DFT results

Mg8B5N10I (Imma), Mg-site vacancy, Wyckoff position 8i (0.2, 0.25, 0.03) | r2SCAN with HSE06 band edges | charge-state transition level (2-/1-) referenced to the VBM 2.31 eV | charge-state transition level (2-/1-) under the CBM 1.62 eV